crystal; symmetry; functional; remark; result
MgBeSn2As4; I-4; r2SCAN + SOC; The undoped crystal's own electrons and holes change the coefficient by 10 μV/K or more up to 10¹⁸ per cm³ at 900 K, and the second set's often at heavier doping and lower temperature too. Those values hang on the gap, and on giving electrons and holes the same relaxation time. r2SCAN usually makes a gap too narrow. HSE06 gives these bands a gap of 1.20 eV; "undoped conductivity over relaxation time (600 K) 0.0013 ×10¹⁸ per Ω m s; undoped conductivity over relaxation time (900 K) 0.040 ×10¹⁸ per Ω m s"
CdSbS₂Br; C2/m; r2SCAN + SOC; -; undoped conductivity over relaxation time (900 K) 0.00019 ×10¹⁸ per Ω m s
cadmium indium tin arsenide CdIn₂SnAs₄; I-42m; HSE06 + SOC; -; "undoped conductivity over relaxation time (300 K) 0.0026 ×10¹⁸ per Ω m s; undoped conductivity over relaxation time (600 K) 0.13 ×10¹⁸ per Ω m s; undoped conductivity over relaxation time (900 K) 0.57 ×10¹⁸ per Ω m s"
C₁₂H₂AgBr₂N₄; P-1; r2SCAN + SOC; The undoped crystal's own electrons and holes change the coefficient by 10 μV/K or more up to 10¹⁸ per cm³ at 300 K, up to 10²⁰ at 600 K and up to 10²⁰ at 900 K, and the second set's often at heavier doping and lower temperature too. Those values hang on the gap, and on giving electrons and holes the same relaxation time. r2SCAN usually makes a gap too narrow. HSE06 gives these bands a gap of 0.55 eV; "undoped conductivity over relaxation time (best conducting, 300 K) 0.016 ×10¹⁸ per Ω m s; undoped conductivity over relaxation time (best conducting, 600 K) 0.73 ×10¹⁸ per Ω m s; undoped conductivity over relaxation time (best conducting, 900 K) 2.5 ×10¹⁸ per Ω m s; undoped conductivity over relaxation time (second, 300 K) 0.0075 ×10¹⁸ per Ω m s; undoped conductivity over relaxation time (second, 600 K) 0.33 ×10¹⁸ per Ω m s; undoped conductivity over relaxation time (second, 900 K) 1.1 ×10¹⁸ per Ω m s"
CdGeAsP; I212121; HSE06 + SOC; -; "undoped conductivity over relaxation time (a, 600 K) 7.2e-05 ×10¹⁸ per Ω m s; undoped conductivity over relaxation time (a, 900 K) 0.0048 ×10¹⁸ per Ω m s; undoped conductivity over relaxation time (b, 600 K) 6.6e-05 ×10¹⁸ per Ω m s; undoped conductivity over relaxation time (b, 900 K) 0.0045 ×10¹⁸ per Ω m s; undoped conductivity over relaxation time (c, 600 K) 8e-05 ×10¹⁸ per Ω m s; undoped conductivity over relaxation time (c, 900 K) 0.0053 ×10¹⁸ per Ω m s"
intermetallic Ni₃Ga₇; Im-3m; r2SCAN + SOC; The undoped crystal's own electrons and holes change the coefficient by 10 μV/K or more up to 10²¹ per cm³ at 300 K, up to 10²¹ at 600 K and up to 10²¹ at 900 K, and the second set's often at heavier doping and lower temperature too. Those values, of which some even have their sign reversed, hang on the overlap, and on giving electrons and holes the same relaxation time. HSE06 gives these bands no gap; "undoped conductivity over relaxation time (300 K) 480 ×10¹⁸ per Ω m s; undoped conductivity over relaxation time (600 K) 480 ×10¹⁸ per Ω m s; undoped conductivity over relaxation time (900 K) 480 ×10¹⁸ per Ω m s"
ordered CuInTe₁.₅S₀.₅; C2; r2SCAN + SOC; The undoped crystal's own electrons and holes change the coefficient by 10 μV/K or more up to 10¹⁸ per cm³ at 600 K and up to 10¹⁹ at 900 K, and the second set's often at heavier doping and lower temperature too. Those values, of which some even have their sign reversed, hang on the gap, and on giving electrons and holes the same relaxation time. r2SCAN usually makes a gap too narrow. HSE06 gives these bands a gap of 0.85 eV; "undoped conductivity over relaxation time (best conducting, 300 K) 0.0018 ×10¹⁸ per Ω m s; undoped conductivity over relaxation time (best conducting, 600 K) 0.13 ×10¹⁸ per Ω m s; undoped conductivity over relaxation time (best conducting, 900 K) 0.67 ×10¹⁸ per Ω m s; undoped conductivity over relaxation time (second, 300 K) 0.0018 ×10¹⁸ per Ω m s; undoped conductivity over relaxation time (second, 600 K) 0.12 ×10¹⁸ per Ω m s; undoped conductivity over relaxation time (second, 900 K) 0.59 ×10¹⁸ per Ω m s"
ordered Hg₀.₅Cd₀.₅Se; P3m1; r2SCAN + SOC; The undoped crystal's own electrons and holes change the coefficient by 10 μV/K or more up to 10¹⁹ per cm³ at 300 K, up to 10¹⁹ at 600 K and up to 10²⁰ at 900 K, and the second set's often at heavier doping and lower temperature too. Those values, of which some even have their sign reversed, hang on the gap, and on giving electrons and holes the same relaxation time. r2SCAN usually makes a gap too narrow. HSE06 gives these bands a gap of 0.47 eV; "undoped conductivity over relaxation time (300 K) 0.23 ×10¹⁸ per Ω m s; undoped conductivity over relaxation time (600 K) 0.92 ×10¹⁸ per Ω m s; undoped conductivity over relaxation time (900 K) 1.9 ×10¹⁸ per Ω m s"